Simulation summary

r2SCAN+rVV10 run on Sr₃Ba₃As₂P₄ [P-62m], (10-11) face, Sr termination above Ba and, on the other side, Ba termination above P finished: mean surface energy = 0.82 J/m², mean tensile surface stress averaged over directions = 0.4 N/m
r2SCAN+U run on Sn₄Mn₃CaO₁₂ [Im-3] finished: shear modulus = 88.5 GPa, Young's modulus = 229 GPa, Poisson ratio = 0.29, density = 6.08 g/cm³, hydrostatic bulk modulus = 186 GPa, universal anisotropy index = 0.06
r2SCAN+U run on V₂TiSr₃O₉ [C2] finished: rms displacement at 298 K (Sr, a) = 0.079 Å, rms displacement at 298 K (Sr, b) = 0.079 Å, rms displacement at 298 K (Sr, c) = 0.079 Å, rms displacement at 298 K (Ti, a) = 0.059 Å, rms displacement at 298 K (Ti, b) = 0.058 Å, rms displacement at 298 K (Ti, c) = 0.059 Å
r2SCAN+U run on V₂FeO₆ [P2₁/c] finished: field gradient Vzz (Fe) = -4.56 ×10²¹ V/m², field gradient's asymmetry (Fe) = 0.55
HSE run on SnK₂As₂Se₆ [P-3] finished: theoretical least direct gap = 1.63 eV, theoretical band gap with spin-orbit coupling = 1.33 eV, theoretical least direct gap with spin-orbit coupling = 1.60 eV
r2SCAN+rVV10 run on Nb₅Te₈ [P312] finished: magnetisation = 0.015 T, spin polarisation at Fermi level = 15 %
r2SCAN with independent particles and HSE06's gap, at long wavelengths run on BaTa2V2O11 [R-3m] finished: long-wave birefringence by independent particles = 0.016, long-wave refractive index by independent particles = 2.00
r²SCAN run on AlInF₄ [C2/c] finished: energy above hull = 22 meV/atom, cohesive energy = 4.77 eV/atom, density = 4.50 g/cm³